Within HSE06, Nb$_6$CS$_7$ (space group #1) (dopant pair: middle) is found to have a theoretical HOMO-LUMO gap of 0.052 eV. Within LC-ωPBE, a neutral bromine vacancy defect (site 2 of 2) in NaLiSn$_2$Br$_6$ (space group #146) (30-atom simulation cell) is found to have a theoretical HOMO-LUMO gap of 5.456 eV, a total spin moment m$_s$ of the cell of 1 μB and a largest local magnetic moment (spin contribution) of 0.321 μB. A substitutional bismuth impurity at the lead site (site 3 of 4) in Pb$_4$SnSe$_2$Te$_3$ (space group #42) (substituted fraction x = 1/12) was studied in r2SCAN, where its theoretical HOMO-LUMO gap equals 0.000 eV. A substitutional sulfur impurity at the oxygen site in cubic antiperovskite Ba$_3$SnO (substituted fraction x = 1/8) was studied in HSE06, where its theoretical HOMO-LUMO gap equals 0.000 eV. Within LDA, a substitutional silver impurity at the gallium site in hexagonal gallium telluride (space group #194) (substituted fraction x = 1/16) is found to have a theoretical HOMO-LUMO gap of 0.000 eV. The neutral phosphorus self-interstitial in CaGeP$_2$O$_8$ (space group #15) (48-atom simulation cell) was studied in HSE06, where its theoretical HOMO-LUMO gap equals 1.933 eV, its total spin moment m$_s$ of the cell equals 1 μB and its largest local magnetic moment (spin contribution) equals 0.255 μB. A neutral Sb vacancy (site 3 of 4) in Bi2Sb4S2Te7 (space group P3m1) (45-atom cell) was studied in HSE06+D3(BJ) (remark: doubtful: a missing or small moment may come from starting with too little spin, or none), where its theoretical HOMO-LUMO gap equals 0.000 eV.